Computed values

At the GGA-PBEsol level, monoclinic O15 Ti8 (C2/m) shows a magnetization M of 0.00 μ_B/atom.
At the r²SCAN level, orthorhombic B4 Fe1 Rh4 Y2 (Fmmm) shows an elastic tensor component C44 of 106 GPa, an elastic tensor component C55 of 94.0 GPa and an elastic tensor component C66 of 105 GPa.
At the r2SCAN+rVV10 level, orthorhombic Ca2 Sb2 Zn1 (Pnma) shows a hull distance of 0.0 meV atom⁻¹, a cohesive energy Ec of 3.30 eV per atom, a density ρ of 4.67 g cm⁻³ and an E_form (SOC) of -0.955 eV per atom.
At the r²SCAN level, trigonal Al1 O8 Rb1 Se2 (P3̄m1) shows a per-atom electron population of the occupied O(2p) states of 5.0 and an occupied O 2p band center relative to the valence band maximum of -2.35 eV.
According to r²SCAN, AgNO3 (R-3c) has a lowest zone-center optical phonon frequency (negative if imaginary) of -45.54 cm⁻¹, an average high-frequency dielectric constant of 3.476, a n∞ (orientational average) of 1.865 and a signed birefringence (nε − nω) of -0.383. In the lab, AgNO3 (Pbca) shows a refractive index of 1.73.
At the r2SCAN with spin–orbit coupling level, holes in monoclinic As1 Fe1 P1 (P2₁/c) (remark: The undoped crystal's own electrons and holes change the coefficient by 10 μV/K or more up to 10¹⁹ per cm³ at 600 K and up to 10²⁰ at 900 K, and the second set's often at heavier doping and lower temperature too. Those values, of which some even have their sign reversed, hang on the gap, and on giving electrons and holes the same relaxation time. r2SCAN usually makes a gap too narrow) shows a thermoelectric power (TEP) at room temperature with doping of 1e+18 per cubic centimetre of 722 μV K⁻¹, a thermoelectric power (TEP) at room temperature with doping of 1e+19 per cubic centimetre of 524 μV K⁻¹, a thermoelectric power (TEP) at room temperature with doping of 1e+20 per cubic centimetre of 328 μV K⁻¹ and a thermoelectric power (TEP) at room temperature with doping of 1e+21 per cubic centimetre of 145 μV K⁻¹.
According to optB86b-vdW, Zr3Pd2Zn (P4mm) has a density of states within about 0.2 eV of the Fermi energy of 0.832 states/eV per atom.
According to r²SCAN, hexagonal Fe2 Si1 (P6̄2m) has a ΔHf of -0.22 eV per atom. Experiment gives Fe2 Si1 (phase not stated) a formation enthalpy of -77.9 kJ/mol.
According to r2SCAN+rVV10, C6H15SSb (P31c) has a calculated band-gap energy of 4.07 eV.
At the HISS level, tetragonal C1 N2 Nb2 Ti1(1 1 0) surface (I4/mmm) (6.5 Å film) shows a density of states within about 0.2 eV of the Fermi energy of 0.255 states/eV per atom.
According to r²SCAN, triclinic Cd2 S5 Se1 Zn4 (P1) (+1% uniaxial strain along [001]) has a calculated minimum direct band gap of 1.990 eV.
According to GGA-PBEsol, hexagonal As1 Au1 Li2 (P6₃/mmc) has a density of states within about 0.2 eV of the Fermi energy of 0.071 states/eV per atom, a Hill shear modulus of 26.45 GPa, an E_VRH of 68.91 GPa, a C11 of 138.1 GPa, a C12 of 84.68 GPa and a C13 of 11.94 GPa.
At the HSE level, monoclinic Ba1 O8 Sn1 V2 (C2/m) shows a calculated band-gap energy of 4.84 eV.
At the OFR2 level, orthorhombic Hg4 La3 Pd4 (Immm) shows a calculated band-gap energy of 0.00 eV.
At the r2SCAN+rVV10 with HSE06 band edges level, rhombohedral RbLaO₂(0001) with a monoclinic TiO(001) overlayer (remark: this method failed a lab check: a barrier's change between two metals on one substrate) shows an electron Schottky barrier of 4.04 eV and a hole Schottky barrier of 0.705 eV.
According to r²SCAN, monoclinic Li1 Nb13 O33(0 0 1) surface (C2/m) (outermost layer a half-occupied layer of LiO₂, subsurface Nb) has an offset of the empty surface band minimum below the bulk CBM of 0.48 eV and a tensile surface stress τ averaged over in-plane directions of 1.7 N/m.